| Formula | Space group | System | Theory | Remark | Result |
|---|---|---|---|---|---|
| ordered Mg₀.₇₅Hg₀.₂₅Te | P4̄3m, cubic | temperature: 300 | Boltzmann equation in r²SCAN+rVV10 | - | Tr(κL)/3 at 300 K from DFT (r2SCAN) and the Boltzmann transport equation 2.23 W/mK; lattice thermal conductivity along the least conductive direction at 300 K (BTE, r2SCAN) 2.23 W/mK; max/min LTC anisotropy at 300 K (DFT-r2SCAN + BTE) 1.00; mean phonon Γ/ω (r2SCAN+vdW, 300 K) 1.9 %; relative coherence contribution to the lattice thermal conductivity at 300 K (BTE, r2SCAN) 3.88 % |
| Al₄SiC₄ | Pnma, orthorhombic | temperature: 300, grain: 20 | Boltzmann equation in r²SCAN+rVV10 | - | Tr(κL)/3 at 300 K from DFT (r2SCAN) and the Boltzmann transport equation 19.50 W/mK; mean fractional phonon linewidth at T = 300 K from r²SCAN Boltzmann transport calculations 1.53 %; relative coherence contribution to the lattice thermal conductivity at 300 K (BTE, r2SCAN) 4.02 %; average κ_lat (r2SCAN+vdW, 300 K, grain size 20 nm) 6.63 W/mK |
| Y2Mo3O12 | C2/c | temperature: 300 | Boltzmann equation in r²SCAN | - | Tr(κL)/3 at 300 K from DFT (r2SCAN) and the Boltzmann transport equation 1.45 W/mK; lattice thermal conductivity along the least conductive direction at 300 K (BTE, r2SCAN) 1.34 W/mK; max/min LTC anisotropy at 300 K (DFT-r2SCAN + BTE) 1.13; mode-averaged phonon linewidth normalized by frequency at 300 K with the r2SCAN meta-GGA 4.1 %; relative coherence contribution to the lattice thermal conductivity at 300 K (BTE, r2SCAN) 38.00 % |
| Mn₂Al | I4/mmm, tetragonal | temperature: 300 | Boltzmann equation in r²SCAN | without scattering by electrons or spins; metallic, and in good metals electrons carry most of the heat; the lattice part leaves out scattering by electrons, so may be too high | Tr(κL)/3 at 300 K from DFT (r2SCAN) and the Boltzmann transport equation 19.60 W/mK; lattice thermal conductivity along the least conductive direction at 300 K (BTE, r2SCAN) 14.88 W/mK; max/min LTC anisotropy at 300 K (DFT-r2SCAN + BTE) 1.48 |